rhombohedral Ru4GeSi3 (space group R3); PET-OMat-S (machine-learned potential); unit-cell volume (hexagonal axes): 326.7 Å³; number of atoms in the cell: 24
rhombohedral ZrSn3S7Se (space group R3m); DFT-PBEsol; unit-cell volume (hexagonal axes): 848.9 Å³; number of formula units Z: 3
orthorhombic Ta4Nb2Mo intermetallic (space group Cmmm); HSE12; unit-cell volume: 252.1 Å³; number of atoms in the cell: 14
orthorhombic In3AlP3As (space group Amm2); DFT-PBEsol; unit-cell volume: 395.4 Å³; number of formula units Z: 2
trigonal Sr3Ta2TiO9 (strontium tantalum titanium oxide) (space group P-3m1); mBEEF; unit-cell volume: 192.0 Å³; number of formula units Z: 1
orthorhombic Cs4Au2PSb (space group Amm2); hybrid DFT (HSE06); unit-cell volume: 632.5 Å³; number of formula units Z: 2
trigonal SrCa2Te3 (strontium calcium telluride) (space group P-3m1); WC; unit-cell volume: 197.3 Å³; number of atoms in the cell: 6
hexagonal AlIn2P3 (aluminum indium phosphide) (space group P6_322); DFT-PBEsol; unit-cell volume (Z = 2): 230.2 Å³; volume per atom: 19.18 Å³
monoclinic Pt3PdGeSi3 (space group Pm); PET-OMat-S (machine-learned potential); unit-cell volume (8 atoms): 125.2 Å³; volume per atom: 15.65 Å³
monoclinic Cs2PbSbH (space group P2_1/m); DFT-PBEsol; unit-cell volume: 383.4 Å³; number of formula units Z: 2
MnAlBO5 (space group Pnma); r2SCAN+U; unit-cell volume: 296.6 Å³; number of formula units Z: 4
monoclinic CaFeF6 (calcium iron fluoride) (space group C2); r2SCAN+U; unit-cell volume (Z = 2): 220.2 Å³